Computed values

PbGeSi2C2Sn2 [C2, monoclinic]
functional: DFT-r2SCAN
unit cell volume: 311.0 Å³
number of formula units Z: 2